r2SCAN run on InSc16Ge15O56 (space group R-3m) (remark: the magnetic order is undecided) finished: total spin moment per formula unit = 1.00 μB